{"formula": "SrNi2(AsO4)2", "sg": "R-3", "case": "(0001) surface, ending in half a plane of Sr over O", "xc": "r²SCAN+U", "tensile surface stress averaged over directions [N/m]": -0.2}